Carbon interstitial migration in θ-Al2O3 (2- charge state) was studied in HSE06, where its Em along [0 1 0] equals 1.46 eV.

Within r²SCAN, Ca3Ga2Si2 (C2/m) is found to have a (ρλ)_max (worst transport axis) of 49.2 ×10⁻¹⁶ Ω m².

AuBa2In3Pd4 (P-4m2) was studied in r²SCAN, where its interband imaginary permittivity ε″ at 0.5 eV equals 55, its interband imaginary permittivity ε″ at 0.75 eV equals 49, its interband imaginary permittivity ε″ at 1 eV equals 32, its interband imaginary permittivity ε″ at 1.25 eV equals 24, its interband imaginary permittivity ε″ at 1.5 eV equals 16 and its interband imaginary permittivity ε″ at 2 eV equals 10.

Within r²SCAN, YCo2Al3 (P6/mmm) is found to have a max. atomic-sphere spin moment ms of 0.79 Bohr magnetons and a total energy of the lowest non-AM ordering minus that of the lowest AM ordering of -25 meV per magnetic atom.

Al on Si's site in SrSnSi3O9 (P-6c2) was studied in HSE06 (remark: further charges may be stable), where its acceptor level (0/-1) above Ev equals 1.09 eV and its acceptor level (0/-1) below Ec equals 4.63 eV.

Ge2Pd3Sr2 (C2/m) was studied in r²SCAN, where its volume per atom equals 21.9 Å^3/atom.

Within r²SCAN, Co2Ga4Y3 (C2/m) is found to have a mean Bader effective charge QB of Y of 1.64 e, a mean Bader effective charge QB of Co of -0.65 e and a mean Bader effective charge QB of Ga of -0.90 e.

Within r²SCAN, Al8Sr3Zn3 (Immm) is found to have a (ρλ)_max (worst transport axis) of 24.8 ×10⁻¹⁶ Ω m².

Within r²SCAN, Ag2Al9Cu (P-3m1) is found to have a phonon-limited basal-plane resistivity at 300 K of 7.479 micro-ohm cm, a c-axis electron-phonon resistivity at 300 K of 7.850 micro-ohm cm, an electron-phonon coupling constant λ of 0.569 and a mean free path le of conduction electrons at 300 K of 9.671 nm.

Within HSE06, VRu3 (Pm-3m) is found to have a volume per atom of 13.2 Å^3/atom.

NpO6Ra3 (C2/m) was studied in r2SCAN shifted to the HSE06 gap, where its photon energy hν at the 1 per micron onset of direct absorption equals 4.76 eV, its calculated absorption onset relative to the band gap equals 0.76 eV, its photon energy hν at the 10 per micron onset of direct absorption equals 5.01 eV, its 589 nm absorption coefficient due to k-conserving transitions equals 0.00 per μm and its ideal solar cell efficiency for a 0.5 μm thick absorber with direct absorption only equals 0.0 %.

Within r2SCAN+rVV10, BeGe2Y3(100) (Pnma) is found to have a vacuum work function of 3.56 eV.

Within r²SCAN, Ir4La3Mg7 (C2/m) is found to have a density ρ of 7.46 g/cc, an energy above the lowest-energy combination of other phases of 35 meV per atom, a cohesive energy of 4.23 eV per atom and a DOS at EF of 0.39 per eV per atom.

N-type conduction in La2Mo2O9 (P1) was studied in HSE06 + SOC (remark: The electrons are so heavy that they may hop rather than move in bands, which the calculation assumes), where its Seebeck coefficient S at T = 600 K and doping concentration 1e+18 cm⁻³ equals -737 uV/K, its Seebeck coefficient S at T = 600 K and doping concentration 1e+19 cm⁻³ equals -538 uV/K, its Seebeck coefficient S at T = 600 K and doping concentration 1e+20 cm⁻³ equals -340 uV/K and its Seebeck coefficient S at T = 600 K and doping concentration 1e+21 cm⁻³ equals -136 uV/K.

Within r²SCAN, LaNNiSi (P4/nmm) is found to have a rigidity modulus of 72.4 GPa, a modulus of elasticity in tension of 187 GPa, a Poisson's ratio of 0.29, a density ρ of 6.53 g/cc, a bulk modulus −V(∂P/∂V) of 147 GPa and a universal anisotropic index of 0.10.

Within r2SCAN+U, F6NiSn(10-14) (R-3) (outermost layer a half layer of F, subsurface a half layer of F and NiSnF2, from the bulk band edges) is found to have a surface ionisation energy of 9.96 eV.